filled skutterudite LaFe4Sb12 by optB86b-vdW → longitudinal speed of sound 4.64 km/s, transverse speed of sound 2.73 km/s, Debye temperature 317 K; vs lab value: longitudinal speed of sound = 4.6 km/s (skutterudite, 298 K, 99% dense), transverse speed of sound = 2.71 km/s (skutterudite, 298 K, 99% dense), Debye temperature = 305 K
B3 aluminum monophosphide by LDA → longitudinal speed of sound 7.98 km/s, transverse speed of sound 4.44 km/s, Debye temperature 537 K; vs lab value: Debye temperature = 687 K (300 K)
EuOs4Sb12 (Im-3) by LDA → longitudinal speed of sound 4.30 km/s, transverse speed of sound 2.28 km/s, Debye temperature 263 K; vs lab value: Debye temperature = 304 K (filled skutterudite, single crystal, calorimetric, fitted together with an Einstein mode)
B1 zirconium(IV) carbide by SCAN → longitudinal speed of sound 8.36 km/s, transverse speed of sound 5.11 km/s, Debye temperature 713 K; vs lab value: longitudinal speed of sound = 8.24 km/s (298 K), Debye temperature = 617 K (NaCl type, 298 K, diffraction, X-ray Debye-Waller factors)